DFT results

## alpha-MoB2 (P6/mmm)
DFT (LDA) results
conventional cell volume (Z = 1): 25.54 Å³
volume per atom: 8.513 Å³

## TiZrSn2O6 (P4mm, no. 99)
LAK results
unit cell volume (10 atoms): 143.1 Å³

## TaLiO2 (R3m, no. 160)
DFT (LDA) results
cell volume V (hexagonal axes): 111.5 Å³
number of formula units Z: 3
volume per atom: 9.290 Å³

## NaBa2PtO6 (P4/mmm)
DFT (PBEsol) results
cell volume V (10 atoms): 139.5 Å³

## SnTiTe4 (Cmc2_1, no. 36)
rev-vdW-DF2 results
volume of the conventional unit cell (24 atoms): 718.2 Å³

## Cd6S2SeTe3 (Cm, no. 8)
PET-OMat-S (machine-learned potential) results
cell volume: 758.2 Å³
number of atoms in the cell: 24

## CsClF2 (R-3m, no. 166)
r²SCAN+D4 results
volume of the unit cell (hexagonal axes): 347.5 Å³
number of atoms in the cell: 12

## Al2Ru3Si (P2/m, no. 10)
DFT (r2SCAN) results
unit cell volume (6 atoms): 77.34 Å³

## CoAgInSb (P2/m)
SevenNet-0 (machine-learned potential) results
unit cell volume (Z = 2): 163.2 Å³

## NiGa3O3 (P63/m)
DFT (r2SCAN) results
cell volume (14 atoms): 178.6 Å³

## Cd2PtLi (Fm-3m, no. 225)
DFT (PBE) results
volume of the conventional unit cell (Z = 4): 283.3 Å³

## ScIn5N6 (P31m, no. 157)
DFT (r2SCAN) results
cell volume (Z = 1): 184.6 Å³

## IrRe3 (P6_3/mmc, no. 194)
DFT (r2SCAN) results
volume of the unit cell (Z = 2): 115.9 Å³
volume per atom: 14.49 Å³

## TiSe (P63/mmc)
DFT (PBEsol) results
unit cell volume (4 atoms): 65.94 Å³
volume per atom: 16.49 Å³

## TaVSi2 (R-3m, no. 166)
DFT (PBE) results
unit cell volume (hexagonal axes, 12 atoms): 190.6 Å³

## Mg2N (R-3m, no. 166)
rVV10 results
volume of the unit cell (hexagonal axes, Z = 3): 140.3 Å³
volume per atom: 15.59 Å³

## ZnSr2P2 (Cmc2_1, no. 36)
r²SCAN+rVV10 results
cell volume V: 499.4 Å³
number of atoms in the cell: 20

## Ni2MgCuBa2F14 (P-1, no. 2)
r²SCAN+U results
cell volume V (40 atoms): 504.0 Å³

## Rb2N3I (P4/mbm, no. 127)
hybrid DFT (HSE06) results
volume of the conventional unit cell (Z = 2): 328.9 Å³
volume per atom: 27.41 Å³

## InLu3S6 (R3, no. 146)
WC results
unit cell volume (hexagonal axes): 685.9 Å³
number of atoms in the cell: 30

## Ni3MoF12 (I4/mmm)
PBE+U results
cell volume: 487.7 Å³
number of formula units Z: 2

## Ge2Sb2Se5 (Cm, no. 8)
SevenNet-l3i5 (machine-learned potential) results
unit cell volume: 490.6 Å³
number of formula units Z: 2

## GeS2F12 (Pnnm, no. 58)
r²SCAN+rVV10 results
volume of the conventional unit cell (30 atoms): 416.7 Å³

## BaAuGe3 (I4mm)
MACE-MPA-0 (machine-learned potential) results
unit cell volume (Z = 2): 237.2 Å³

## MoWTe4 (C2/m, no. 12)
PET-OMat-S+D3(BJ) (machine-learned potential) results
unit cell volume: 583.7 Å³
number of formula units Z: 4
volume per atom: 24.32 Å³

## Au3W (P6_3/mmc, no. 194)
DFT (PBEsol) results
unit cell volume (8 atoms): 133.2 Å³

## BiIn4Cu2SbTe4 (C222, no. 21)
DFT (PBEsol) results
unit cell volume: 762.0 Å³
number of atoms in the cell: 24

## AlTa2HfC3 (R3m, no. 160)
PET-OMat-S (machine-learned potential) results
unit cell volume (hexagonal axes, 21 atoms): 262.6 Å³
volume per atom: 12.50 Å³

## Zn2Ca3O5 (Pmn2_1, no. 31)
DFT (r2SCAN) results
volume of the conventional unit cell (80 atoms): 1040 Å³
volume per atom: 13.00 Å³

## Zn2Sn2AsBi3 (C2, no. 5)
DFT (LDA) results
volume of the conventional unit cell (16 atoms): 487.0 Å³
volume per atom: 30.43 Å³

## PtFe7 (Im-3m, no. 229)
DFT (PBE) results
cell volume: 199.0 Å³
number of atoms in the cell: 16

## InBNSb (P3m1)
PET-OMAD-S (machine-learned potential) results
conventional cell volume: 68.16 Å³
number of atoms in the cell: 4